BaLa2PtO5 (P4/mbm), Ba 3d5/2 core level by HSE06 → binding energy relative to the valence band maximum 774.81 eV
Te2SO7 (Pmn21), Te 3d core level, reference: NiTe2, in space group 164 by r2SCAN → binding energy relative to the valence band maximum 575.50 eV, ΔBE 2.88 eV, core-level shift in the initial-state approximation 0.78 eV, final-state contribution to the core-level shift 2.10 eV
SrBi2O6 (P-31m), O 1s core level, reference: IrO2, in space group 136 by r2SCAN → binding energy relative to the valence band maximum 527.53 eV, ΔBE -2.47 eV, core-level shift in the initial-state approximation -3.50 eV, final-state contribution to the core-level shift 1.03 eV
zirconium(IV) nitride (Pnma), N 1s core level, reference: TiN, in space group 225 by r2SCAN → binding energy relative to the valence band maximum 395.00 eV, ΔBE -2.17 eV, core-level shift in the initial-state approximation -2.52 eV, final-state contribution to the core-level shift 0.35 eV
HgCdTe2 (P-4m2), Cd 3d core level, reference: cadmium, in space group 194 by r2SCAN → binding energy relative to the valence band maximum 404.72 eV, ΔBE -0.48 eV, core-level shift in the initial-state approximation -1.15 eV, final-state contribution to the core-level shift 0.68 eV
wolframite nickel(II) tungstate, O 1s core level by HSE06 → binding energy relative to the valence band maximum 527.01 eV
orthorhombic copper niobate, O 1s core level, reference: IrO2, in space group 136 by r2SCAN → binding energy relative to the valence band maximum 528.51 eV, ΔBE -1.49 eV, core-level shift in the initial-state approximation -2.55 eV, final-state contribution to the core-level shift 1.06 eV
fresnoite (Ba2TiSi2O8), O 1s core level by HSE06 → binding energy relative to the valence band maximum 526.84 eV